Simulation summary

compound  space group  method  result
PaFe₂Ga  Fm3̄m, No. 225  r²SCAN  unit-cell volume 257.1 Å³; number of formula units Z 4
Hg₃ZnSe₄  I4̄2m, No. 121  r²SCAN+rVV10  conventional cell volume 434.6 Å³; number of formula units Z 2; volume per atom 27.16 Å³
Ga2Al4Sb3As3  Pmm2  PET-OMAD-S+D3(BJ) (machine-learned potential)  volume of the conventional unit cell (Z = 1) 300.1 Å³; volume per atom 25.01 Å³
Mg4S2TeSe  Pm  PET-MAD-S 1.6+D3(BJ) (machine-learned potential)  unit cell volume 409.8 Å³; number of formula units Z 2
silver aluminum diselenide  P4̄m2, No. 115  r²SCAN+SOC  volume of the conventional unit cell 98.17 Å³; number of formula units Z 1
La₂H₂ClI₃  P3m1, No. 156  r²SCAN+D3(BJ)  volume of the unit cell (Z = 1) 225.3 Å³; volume per atom 28.16 Å³
Pb₃Zr₂TiO₉  Pm, No. 6  MACE-MPA-0 (machine-learned potential)  unit cell volume 220.4 Å³; number of atoms in the cell 15; volume per atom 14.69 Å³
Fe₂CoRh  Fm3̄m, No. 225  r²SCAN  cell volume V (16 atoms) 200.5 Å³; volume per atom 12.53 Å³
LiNb6N3S6  P-31m  r²SCAN  conventional cell volume 255.7 Å³; number of atoms in the cell 16
NpS₂  P4/nmm, No. 129  HSE06  volume of the conventional unit cell 124.4 Å³; number of formula units Z 2
cobalt sesquioxide  I4̄m2, No. 119  r²SCAN+U+rVV10  unit cell volume 115.3 Å³; number of formula units Z 2
Ti₂VO₄  Imma, No. 74  HSEsol  volume of the conventional unit cell (28 atoms) 303.0 Å³
Mn2FePtNi2  P3m1  PBEsol  unit cell volume (6 atoms) 73.15 Å³; volume per atom 12.19 Å³
Sc₃Ir₄Ga  Pmmm, No. 47  r²SCAN  unit-cell volume (8 atoms) 126.4 Å³; volume per atom 15.80 Å³
MgBiSbF₁₂  P1, No. 1  PET-MAD-S 1.6+D3(BJ) (machine-learned potential)  unit cell volume (15 atoms) 198.8 Å³; volume per atom 13.26 Å³
LaRh₂Ge₂  I4/mmm, No. 139  r²SCAN  volume of the unit cell (10 atoms) 186.9 Å³
4H-copper  -  CHGNet 0.3.0 (machine-learned potential)  volume of the conventional unit cell (4 atoms) 47.31 Å³; volume per atom 11.83 Å³
ErCrO3  Pnma  rigid-ion Morse (force field)  cell volume V 222.1 Å³; number of atoms in the cell 20
VSnSe₄  P1̄, No. 2  HSE06+D3(BJ)  cell volume V (6 atoms) 129.8 Å³
Bi2MnTe4  R-3m  r²SCAN+rVV10  volume of the unit cell (hexagonal axes, Z = 3) 679.4 Å³; volume per atom 32.35 Å³
In₃Al₅N₈  P3m1, No. 156  PET-OMAD-S (machine-learned potential)  cell volume V 196.5 Å³; number of atoms in the cell 16
InB₅N₄P₂  P6̄m2, No. 187  rVV10  unit-cell volume (12 atoms) 172.5 Å³
C₁₂H₁₈ClNO₂  P2₁, No. 4  r²SCAN+rVV10  cell volume V 622.2 Å³; number of atoms in the cell 68; volume per atom 9.150 Å³
WSiC₂  R3m, No. 160  MACE-MPA-0 (machine-learned potential)  unit-cell volume (hexagonal axes, 12 atoms) 138.0 Å³
TaNbSb₂  Imm2, No. 44  PW91  unit cell volume (8 atoms) 174.2 Å³
fcc lanthanum metal  Fm3̄m, No. 225  r²SCAN  unit cell volume (4 atoms) 150.3 Å³; volume per atom 37.58 Å³
VSi  Fm3̄m, No. 225  r²SCAN  unit cell volume (Z = 4) 115.6 Å³; volume per atom 14.45 Å³
HfAu₂Ga  Fm3̄m, No. 225  PBEsol  volume of the conventional unit cell (16 atoms) 279.7 Å³; volume per atom 17.48 Å³
SrPd₃Ga₂  P6/mmm, No. 191  r²SCAN  unit-cell volume 110.8 Å³; number of formula units Z 1
LaZnIn₂  C2/m, No. 12  SOGGA  volume of the conventional unit cell 191.7 Å³; number of formula units Z 2
Sc₂NiCu  Fm3̄m, No. 225  r²SCAN+rVV10  unit cell volume (16 atoms) 257.1 Å³; volume per atom 16.07 Å³
MnSnSbO₆  C2/c, No. 15  r²SCAN+U  unit cell volume (36 atoms) 412.2 Å³